Computed values

Calculations on tetragonal Bi<sub>2</sub>CuLa [P4/nmm, no. 129] with GGA-PBEsol yield a magnetic moment of 0.00 μB/formula unit.
With r²SCAN, we obtain for orthorhombic EuInPt [Pnma, no. 62] a magnetic moment of 0.00 μB/formula unit.
With r2SCAN+rVV10, we obtain for hexagonal KSbSn [P6<sub>3</sub>mc, no. 186] a magnetic moment of 0.00 μB/formula unit.
Calculations on trigonal Au<sub>2</sub>Pt [P-3m1, no. 164] with r²SCAN yield a magnetic moment of 0.00 μB/formula unit.
Calculations on NiPtS2 [P2/m] with r2SCAN+rVV10 yield a magnetic moment of 0.00 μB/formula unit.
With r²SCAN, we obtain for LuMgNiAl3 [Cmcm] a magnetic moment of 0.00 μB/formula unit.
Calculations on hexagonal HfV [P-6m2, no. 187] with WC (remark: another spin order may be lower) yield a magnetic moment of 1.22 μB/formula unit.
Calculations on KFeO2 [P212121] with r2SCAN+U+rVV10 yield a magnetic moment of 0.00 μB/formula unit.
With GGA-PBE, we obtain for trigonal OsTa<sub>2</sub> [P-3m1, no. 164] a magnetic moment of 0.00 μB/formula unit.
Calculations on AgCuZr2N2S2 [Pm] with r²SCAN yield a magnetic moment of 0.00 μB/formula unit.
With r²SCAN, we obtain for orthorhombic N<sub>3</sub>Y<sub>2</sub>Zr [Immm, no. 71] a magnetic moment of 0.00 μB/formula unit.
With AM05, we obtain for alpha-Fe<sub>2</sub>O<sub>3</sub> (remark: other calculations of this phase find no net moment) a magnetic moment of 7.25 μB/formula unit.
Calculations on CsCl-type AlFe with LDA (remark: other calculations of this phase find no net moment) yield a magnetic moment of 0.66 μB/formula unit.
With r²SCAN, we obtain for tetragonal CuRbS<sub>4</sub>V [I-4, no. 82] a magnetic moment of 0.44 μB/formula unit.
Calculations on tetragonal Al<sub>2</sub>O<sub>6</sub>SrTh [P4/nbm, no. 125] with r²SCAN yield a magnetic moment of 0.00 μB/formula unit.
With r²SCAN, we obtain for monoclinic CaCo<sub>3</sub>LaO<sub>7</sub> [P2<sub>1</sub>, no. 4] (remark: another spin order may be lower) a magnetic moment of 4.00 μB/formula unit.
Calculations on KLaTaMoO₆ [C2/c] with r²SCAN yield a magnetic moment of 0.00 μB/formula unit.
With r2SCAN+rVV10, we obtain for tetragonal CoMoNiS<sub>4</sub> [I-42d, no. 122] (remark: the magnetic order is undecided) a magnetic moment of 0.45 μB/formula unit.
Calculations on monoclinic AgGaMgSe<sub>3</sub> [Cc, no. 9] with r²SCAN yield a magnetic moment of 0.00 μB/formula unit.
With r²SCAN, we obtain for GdCo3Ga2 [P6/mmm] (remark: the magnetic order is undecided) a magnetic moment of 3.94 μB/formula unit.
Calculations on PuRh3 [Pm-3m] with r²SCAN yield a magnetic moment of 0.00 μB/formula unit.
Calculations on AuBe [P213] with r²SCAN yield a magnetic moment of 0.00 μB/formula unit.
With HSE06+D3, we obtain for rhombohedral Al<sub>2</sub>MgSe<sub>4</sub> [R-3m, no. 166] a magnetic moment of 0.00 μB/formula unit.
Calculations on orthorhombic CsO<sub>4</sub>PZn [Pna2<sub>1</sub>, no. 33] with r²SCAN yield a magnetic moment of 0.00 μB/formula unit.
Calculations on cubic AlMn [Pm-3m, no. 221] with r2SCAN+rVV10 (remark: another spin order may be lower) yield a magnetic moment of 3.16 μB/formula unit.
Calculations on Ca2MnGaO5 [Cc] with r²SCAN (remark: another spin order may be lower) yield a magnetic moment of 4.00 μB/formula unit.
Calculations on monoclinic GaGe<sub>3</sub>Ni<sub>4</sub> [Pm, no. 6] with GGA-PBEsol yield a magnetic moment of 0.00 μB/formula unit.
Calculations on rhombohedral IrSe<sub>6</sub>SnTe [R-3, no. 148] with r2SCAN+rVV10 yield a magnetic moment of 0.00 μB/formula unit.
With r2SCAN+rVV10, we obtain for monoclinic AgKPS<sub>3</sub> [C2/m, no. 12] a magnetic moment of 0.00 μB/formula unit.
With PBEsol+SOC, we obtain for tetragonal NpOS [P4/nmm, no. 129] a magnetic moment of 2.67 μB/formula unit.
With r²SCAN, we obtain for hexagonal Re<sub>2</sub>Si [P6<sub>3</sub>/mmc, no. 194] a magnetic moment of 0.00 μB/formula unit.
Calculations on KMgInSb2 [P2/m] with HSEsol yield a magnetic moment of 0.00 μB/formula unit.